1. Bi2IrAlO6 (P4/mmm, No. 123): r2SCAN unit cell volume (10 atoms) 116.4 Å³
2. CuAu-type copper gallium diselenide: PET-OMAD-S (machine-learned potential) unit cell volume 85.96 Å³, number of formula units Z 1
3. CaInAlSe4 (I-4, No. 82): OFR2 (remark: doubtful: it relaxed to a cell whose proportions differ from the given one's by over 8%) unit cell volume 388.8 Å³, number of atoms in the cell 14, volume per atom 27.77 Å³
4. NbIO6 (R-3, No. 148): r2SCAN unit cell volume (hexagonal axes) 297.8 Å³, number of formula units Z 3